DFT results

Formula & Space group & Case & Method & Result & observed \\
\hline
triclinic HgRb$_4$P$_2$S$_8$ & #2 & - & r2SCAN+rVV10 shifted to the HSE06 gap & direct absorption onset at α = 1 μm⁻¹ 3.40 eV; theoretical energy difference ΔE (absorption onset minus band gap) 0.20 eV; direct absorption onset at α = 10 μm⁻¹ 3.88 eV; direct optical absorption coefficient α at λ = 589 nm 0.00 per μm; η$_{max}$ of an ideal 0.5 μm thick solar cell (direct transitions only) 1.9 % & - \\
PbTiSe3 & Pm-3m & - & PBEsol & theoretical band gap 0.00 eV & - \\
Pm-3m MgPd(100) on Fm-3m HoS(100), fit 2 & - & - & r2SCAN+rVV10 & work per unit area to separate the interface into two free surfaces 2.14 J m-2; shortest interatomic distance across the interface 2.66 Å; contact potential difference Φ(MgPd) − Φ(HoS) 2.37 eV & - \\
CsCl-type CsI & Pm-3m & - & vdW-DF2 & TO phonon frequency at Γ 56.9 1/cm & zone-centre TO phonon = 63.7 cm⁻¹ (CsCl structure, 298 K, inelastic neutron scattering) \\
orthorhombic Al$_5$AgW$_2$Ti(010) surface & #42 & d$_{slab}$ = 6.7 Å & MACE-MPA-0 (machine-learned potential) & surface energy γ 2.03 J m-2 & - \\
hexagonal In$_3$Ag$_2$Y$_3$ & #189 & - & r2SCAN & number of 4d electrons per yttrium atom in filled states 2.1; centre of gravity of the occupied Y 4d states with respect to the Fermi energy -2.05 eV; number of 4d electrons per silver atom in filled states 9.7; centre of gravity of the occupied Ag 4d states with respect to the Fermi energy -5.54 eV; number of 5s electrons per indium atom in filled states 1.2; centre of gravity of the occupied In 5s states with respect to the Fermi energy -5.67 eV & - \\
VRh4Zn3 & Pmmm & - & r2SCAN & imaginary part of the interband dielectric function at 0.5 eV 55; imaginary part of the interband dielectric function at 0.75 eV 37; imaginary part of the interband dielectric function at 1 eV 37; imaginary part of the interband dielectric function at 1.25 eV 38; imaginary part of the interband dielectric function at 1.5 eV 34; imaginary part of the interband dielectric function at 2 eV 33 & - \\
Sb2TeS2 & C2/m & - & r2SCAN+rVV10 & ω$_{max}$ 322 1/cm; frequency of the uppermost LO branch as q → 0 321 1/cm & - \\